Computed values

At the diffusion Monte Carlo on cohesion (with LDA's fixed nodes, against r²SCAN+rVV10) level, r-BS (R-3m) shows a cohesive energy correction ΔE_coh from diffusion quantum Monte Carlo of -0.25 eV atom⁻¹.